According to r²SCAN, rhombohedral NW3 (space group R-3c) has a density ρ of 17.77 g/cm3, a formation energy ΔE_cp relative to the most competing phases of 206 meV/atom, an energy of cohesion of 7.21 eV per atom and a DOS(E_F) of 0.53 per eV per atom.